First-principles data

Li2Al2Si (I4_1/amd) was studied in DFT (r2SCAN), where its volume of the unit cell equals 337.8 Å³ and its number of formula units Z equals 4.
Within PBE+D3(BJ), Sb2TeSe (P3m1) is found to have a cell volume of 345.7 Å³ and a number of atoms in the cell of 12.
Within SCAN, Mg4CdBeS6 (P2/m) is found to have a cell volume V of 209.6 Å³, a number of atoms in the cell of 12 and a volume per atom of 17.47 Å³.
Within DFT (r2SCAN), Li2AgPb (F-43m) is found to have a unit cell volume (Z = 4) of 300.3 Å³.
Within PET-OMat-S (machine-learned potential), Pd2TeS3 (P2_1) is found to have a cell volume of 228.5 Å³, a number of formula units Z of 2 and a volume per atom of 19.05 Å³.
Within DFT (LDA), Nb2VB3 (I4/mmm) is found to have a cell volume (Z = 2) of 132.6 Å³.
Na2InSbIBr5 (P1) was studied in PET-MAD-S 1.6 (machine-learned potential), where its cell volume V equals 344.9 Å³ and its number of atoms in the cell equals 10.
PtPdAgMg (Pmmm) was studied in DFT-PBEsol, where its unit cell volume (4 atoms) equals 61.82 Å³ and its volume per atom equals 15.46 Å³.
Within DFT (r2SCAN), CdHgSe2 (R3m) is found to have a unit cell volume (hexagonal axes) of 700.7 Å³, a number of formula units Z of 6 and a volume per atom of 29.20 Å³.
Within DFT (r2SCAN), In7AsSb6 (R3m) is found to have a conventional cell volume (hexagonal axes) of 1439 Å³ and a number of atoms in the cell of 42.
Within DFT (LDA), HfN (P6_3/mmc) is found to have a cell volume V of 44.51 Å³ and a number of formula units Z of 2.
Within DFT (r2SCAN), Li2CuAlO4 (P2/m) is found to have a unit cell volume of 66.32 Å³, a number of atoms in the cell of 8 and a volume per atom of 8.290 Å³.
Within DFT (r2SCAN), SrAl2O4 (P63) is found to have a conventional cell volume of 577.1 Å³ and a number of atoms in the cell of 42.
SrO (P6_3/mmc) was studied in DFT (r2SCAN), where its volume of the conventional unit cell (4 atoms) equals 81.24 Å³ and its volume per atom equals 20.31 Å³.
Within HISS+SOC, K2SrIn (P4/mmm) is found to have a volume of the conventional unit cell (Z = 1) of 208.3 Å³.
LiNdTi2O6 (R3) was studied in DFT (r2SCAN), where its volume of the conventional unit cell (hexagonal axes, 30 atoms) equals 335.7 Å³ and its volume per atom equals 11.19 Å³.
Within PBE+D3(BJ), CaAsTe3 (R-3) is found to have a volume of the conventional unit cell (hexagonal axes) of 979.5 Å³ and a number of formula units Z of 6.
Within DFT (LDA), ScOs2 (P6_3/mmc) is found to have a volume of the conventional unit cell of 191.5 Å³ and a number of formula units Z of 4.
Cu2ZnSiSeS3 (Pc) was studied in hybrid DFT (HSE06), where its unit cell volume equals 305.6 Å³ and its number of formula units Z equals 2.
Hf6CN2 (P-31m) was studied in r2SCAN+SOC, where its volume of the conventional unit cell equals 141.7 Å³ and its number of formula units Z equals 1.
Within hybrid DFT (HSE06), SnAuAgIn (P42/mmc) is found to have a cell volume V of 169.3 Å³ and a number of atoms in the cell of 8.
PbMgMn2F8 (Cmmm) was studied in r2SCAN+U, where its unit-cell volume equals 338.4 Å³ and its number of formula units Z equals 2.
Within r2SCAN+rVV10, CaCdIn4Se4S4 (F-43m) is found to have a unit cell volume (Z = 4) of 1431 Å³.
Within DFT (r2SCAN), LaYN2 (P4/mmm) is found to have a volume of the unit cell of 66.98 Å³, a number of formula units Z of 1 and a volume per atom of 16.74 Å³.
Within AM05, ZrPdAl (Imma) is found to have a conventional cell volume of 200.9 Å³ and a number of formula units Z of 4.
Cs2PtH2 (I4/mmm) was studied in MS2, where its unit cell volume equals 261.8 Å³ and its number of formula units Z equals 2.
Zn2Al3 (P-3m1) was studied in DFT (r2SCAN), where its unit cell volume (Z = 1) equals 77.26 Å³.
Within DFT (r2SCAN), Lu2(CN2)3 (R-3c) is found to have a volume of the conventional unit cell (hexagonal axes) of 1003 Å³, a number of atoms in the cell of 66 and a volume per atom of 15.19 Å³.
CsSbF6 (R-3) was studied in r2SCAN+rVV10, where its cell volume (hexagonal axes) equals 411.6 Å³ and its number of atoms in the cell equals 24.
LaCeLu2O6 (Pmc2_1) was studied in r2SCAN+U, where its conventional cell volume (Z = 2) equals 290.8 Å³ and its volume per atom equals 14.54 Å³.
Mg2C (Fm-3m) was studied in hybrid DFT (HSE06), where its unit cell volume equals 158.7 Å³ and its number of formula units Z equals 4.
Ca2ZrSnO6 (Amm2) was studied in DFT-PBE, where its unit cell volume equals 298.4 Å³ and its number of formula units Z equals 2.